Boron at an interstitial site (B_i) in tetragonal GaTi8N4 (I4/m, #87) was studied in LDA, where its binding energy of one added B atom equals -0.30 eV, its volume that one added B atom takes up equals 6.1 Å³ and its change of the cell's net moment with one B atom added equals 0.00 μB.